First-principles data

- orthorhombic BaNiAl₄ (Cmcm): DFT (r2SCAN) elastic constant (C11) 133 GPa, elastic constant (C12) 30.6 GPa, elastic constant (C13) 49.0 GPa, elastic constant (C22) 89.8 GPa, elastic constant (C23) 24.7 GPa, elastic constant (C33) 121 GPa
- La3CoWO6S3 (P63/m): DFT (r2SCAN) elastic constant (C11) 201 GPa, elastic constant (C12) 81.0 GPa, elastic constant (C13) 65.0 GPa, elastic constant (C33) 210 GPa, elastic constant (C44) 49.9 GPa
- RbBiGeS4 (P21/c): r²SCAN+rVV10 elastic constant (C46) -0.1 GPa
- FeZr2S4 (Cm): r²SCAN and PBEsol+U elastic constant (C11) 99.5 GPa, elastic constant (C12) 41.8 GPa, elastic constant (C13) 50.7 GPa, elastic constant (C22) 160 GPa, elastic constant (C23) 31.4 GPa, elastic constant (C33) 129 GPa
- vacancy-ordered double perovskite Cs2SnBr6 (Fm-3m): r²SCAN+rVV10 elastic constant (C11) 22.7 GPa, elastic constant (C12) 11.4 GPa, elastic constant (C44) 11.3 GPa
- Rb2PaF7 (C2/c): DFT (r2SCAN) elastic constant (C46) -0.2 GPa
- orthorhombic CuTiSn₂S₅ (Cmc2₁): r²SCAN+rVV10 elastic constant (C11) 123 GPa, elastic constant (C13) 25.8 GPa, elastic constant (C23) 17.5 GPa, elastic constant (C33) 66.8 GPa
- monoclinic Ca₂CoSbO₆ (P2₁/c): r²SCAN+U elastic constant (C46) 20.4 GPa
- Y2AsP (P4/mmm): DFT (r2SCAN) elastic constant (C11) 162 GPa, elastic constant (C12) 64.9 GPa, elastic constant (C13) 29.2 GPa, elastic constant (C33) 199 GPa, elastic constant (C44) 48.6 GPa, elastic constant (C66) 84.6 GPa
- triclinic C₁₈H₁₀Cl₂N₂O₂ (P1̄): r²SCAN+rVV10 elastic constant (C24) -3.8 GPa, elastic constant (C25) -0.2 GPa, elastic constant (C26) 20.0 GPa, elastic constant (C34) -1.8 GPa, elastic constant (C35) 10.3 GPa, elastic constant (C36) -3.3 GPa
- monoclinic Ni₄Au₂Si₇ (C2/m): DFT (r2SCAN) elastic constant (C46) -17.0 GPa
- monoclinic La₂MgMoO₆ (P2₁/c): r²SCAN+U elastic constant (C11) 263 GPa, elastic constant (C12) 133 GPa, elastic constant (C13) 106 GPa, elastic constant (C22) 213 GPa, elastic constant (C23) 95.6 GPa, elastic constant (C33) 264 GPa
- Y2Ga2GeSi (Amm2): DFT (r2SCAN) elastic constant (C44) 65.4 GPa, elastic constant (C55) 45.5 GPa, elastic constant (C66) 30.8 GPa
- orthorhombic Ba₃FeO₅ (Pnma): r²SCAN+U elastic constant (C11) 95.8 GPa, elastic constant (C12) 54.0 GPa, elastic constant (C13) 38.5 GPa, elastic constant (C22) 133 GPa, elastic constant (C23) 43.8 GPa, elastic constant (C33) 103 GPa
- VRh5Zn4 (P4/mmm): DFT (r2SCAN) elastic constant (C11) 249 GPa, elastic constant (C12) 187 GPa, elastic constant (C13) 177 GPa, elastic constant (C33) 261 GPa, elastic constant (C44) 108 GPa, elastic constant (C66) 115 GPa
- monoclinic Sr₄LaMn₅O₁₅ (C2/m): r²SCAN+U elastic constant (C46) -5.5 GPa